{"compound": "ordered Mg0.25Cd0.75Se", "space_group": "P-43m", "method": "WC", "harmonic average of the effective mass of holes over crystal directions [mₑ]": 0.228}
{"compound": "Ba2MnInS5", "space_group": "Cmc21", "method": "r2SCAN+rVV10", "B/G ratio": 2.98, "longitudinal sound velocity [km/s]": 3.87, "transverse speed of sound [km/s]": 1.86, "average elastic wave velocity vm [km/s]": 2.09, "Debye temperature TD [K]": 213, "minimal lattice thermal conductivity (k_min) [W/m-K]": 0.49}
{"compound": "AgPbBiCl6", "space_group": "P-31c", "method": "r2SCAN+rVV10 shifted to the HSE06 gap", "long-wavelength limit of the optical refractive index n∞": 2.07, "optical permittivity ε_opt": 4.30, "n at 589 nm": 2.16, "long-wavelength birefringence": 0.015, "birefringence Δn at 589 nm": 0.014, "Vd": 16}
{"compound": "CdSiSb2", "space_group": "I-42d", "method": "a fit to the RPA's screening (on r2SCAN's bands)", "inverse screening length [Å⁻¹]": 1.14}